When Cmcm V2B3(111) on P21/c ZrO2(110) is calculated with r2SCAN+rVV10, the shortest distance across is 1.47 Å and the interface dipole is 1.45 eV.

We ran HSE06 on Ge_{Ga} in LaIr2Ga2 (I4/mmm) (1 out of 10) and found that its density of states within about 0.4 eV of the Fermi level is 0.352 states/eV per atom.

We ran r2SCAN on Cu4AuZn3 (Pmma) and found that its states at Fermi level with spin-orbit coupling is 0.27 per eV per atom.

We ran r2SCAN on Pm2MgTiO6 (P2_1/c) and found that its formation energy is -3.54 eV/atom.

When CdC2O4 (P2_1/c) (at 300 kelvin) is calculated with r2SCAN, the lattice thermal conductivity is 3.5 W/(m K), the lattice thermal conductivity in 100 nm grains is 2.7 W/(m K) and the isochoric heat capacity is 2.16 MJ/(m³ K).

When V_{O} in Li2HfO3 (C2/c) (frac. coords [0.23, 0.42, 0.51], Wyckoff symbol 8f) is calculated with r2SCAN with HSE06 band edges, the transition level above valence band (-1/-2) is 5.92 eV.

We ran r2SCAN+rVV10 on orthorhombic Sc2S3(001) with a tetragonal SrO2(001) overlayer and found that its work of separation is 0.748 J/m², its shortest distance across is 2.07 Å and its interface dipole is -1.60 eV.

We ran r2SCAN on Li6InN3 (Pnma) and found that its shear modulus is 59 GPa and its Young's modulus is 141 GPa.

When Rb3Pr2TbS6 (C2/m) is calculated with r2SCAN+rVV10, the hole mass (along b) is 0.68 m_e, the hole mass (along a) is 0.68 m_e and the hole mass (normal to the ab plane) is 3.9 m_e.

When N on Sn's site in half-Heusler HfNiSn (F-43m) is calculated with r2SCAN with HSE06 band edges (remark: further charges may be stable), the transition level above valence band (+1/0) is 0.04 eV, the transition level below conduction band (+1/0) is 0.43 eV, the transition level above valence band (0/-1) is 0.21 eV and the transition level below conduction band (0/-1) is 0.25 eV.

When Ruddlesden–Popper LiLaTiO4 is calculated with r2SCAN, the mean longitudinal polar phonon is 76 meV.

When Co3CuSb12 (R-3) is calculated with r2SCAN, the volume is 23.9 Å³/atom.